Computed values

triclinic Sn2P2O7, valence-band holes / r2SCAN + spin-orbit coupling (remark: The holes are so heavy that they may hop rather than move in bands, which the calculation assumes) / absolute Seebeck coefficient S(T = 600 K) at doping level N = 1e+18 cm⁻³ 721 uV/K / absolute Seebeck coefficient S(T = 600 K) at doping level N = 1e+19 cm⁻³ 523 uV/K / absolute Seebeck coefficient S(T = 600 K) at doping level N = 1e+20 cm⁻³ 324 uV/K / absolute Seebeck coefficient S(T = 600 K) at doping level N = 1e+21 cm⁻³ 126 uV/K
HfCu4Cd (F-43m), (110)-oriented surface / r²SCAN / WF 4.5 eV
fcc Pd(110) on top of spinel Mg2GeO4(110) / r2SCAN+rVV10 / minimum atom–atom distance between film and substrate 1.98 Å / interface dipole -0.909 eV
FeRhSe2 (P-4m2) / HSE06 / computed energy band gap 0.0 eV
wurtzite SiGe (P63mc) / r²SCAN / softest optical mode frequency at q = 0 (negative if unstable) 79.12 1/cm
HfTa2Te6 (C2/m) / r2SCAN+rVV10 / bulk modulus B_0 31 GPa
monoclinic ScOF / HSE06 (remark: or more) / m_h* in the heaviest direction (HSE06) 50 m0
AcPdSbH (P3m1) / r²SCAN / electric field gradient V_zz at Ac 5.79 ×10²¹ V/m² / Ac quadrupolar asymmetry parameter η_Q 0.00 / electric field gradient V_zz at Pd 3.06 ×10²¹ V/m² / Pd quadrupolar asymmetry parameter η_Q 0.00 / unsigned quadrupole coupling constant (QCC) of Pd 48.8 MHz / highest ν_NQR(Pd) 14.6 MHz